According to HSE06 + spin-orbit coupling, the Al₀.₅₆₂₅Ga₀.₄₃₇₅As₀.₆₈₇₅Sb₀.₃₁₂₅/Al₀.₁₂₅Ga₀.₈₇₅As₀.₈₁₂₅Sb₀.₁₈₇₅ heterojunction, (001) orientation, at the in-plane lattice constant of GaP₀.₅Sb₀.₅ has a conduction band discontinuity ΔEc (positive if higher in the second layer) of -0.455 eV, a valence band discontinuity ΔEv (positive if higher in the first layer) of -0.050 eV, a computed bandgap of the first layer of 1.565 eV and a computed bandgap of the second layer of 1.061 eV.
As measured, the interface of Si with Ge has a conduction band offset of 0.23 eV (in size, 298 K, n-Ge on p-Si heterojunction, capacitance-voltage) and a valence band offset of 0.74 eV (Ge's edge is the higher, (100) face, pseudomorphic, strained Ge on Si substrate; derived using calculated deformation potentials, core-level photoemission). According to HSE06 + spin-orbit coupling, Si/Ge on Si0.25Ge0.75(001) has a conduction band discontinuity ΔEc (positive if higher in the second layer) of 0.727 eV, a valence band discontinuity ΔEv (positive if higher in the first layer) of -0.651 eV, a computed bandgap of the first layer of 0.627 eV and a computed bandgap of the second layer of 0.704 eV.
At the HSE06 + spin-orbit coupling level, the In₀.₃₁₂₅Ga₀.₆₈₇₅As₀.₇₅Sb₀.₂₅/Al₀.₆₈₇₅Ga₀.₃₁₂₅As₀.₄₃₇₅Sb₀.₅₆₂₅ heterojunction, (001) orientation, at the in-plane lattice constant of InP shows a conduction band discontinuity ΔEc (positive if higher in the second layer) of 0.879 eV, a valence band discontinuity ΔEv (positive if higher in the first layer) of 0.109 eV, a computed bandgap of the first layer of 0.495 eV and a computed bandgap of the second layer of 1.48 eV.
At the HSE06 + spin-orbit coupling level, In0.125Al0.3125Ga0.5625N/In0.1875Al0.8125N on GaN(10−10) shows a conduction band discontinuity ΔEc (positive if higher in the second layer) of 0.216 eV, a computed bandgap of the first layer of 3.237 eV and a computed bandgap of the second layer of 3.589 eV.